Calculated properties

optB88-vdW run on CdI2-type MgI2 (P-3m1, No. 164) finished: cell volume V (Z = 1) = 104.0 Å³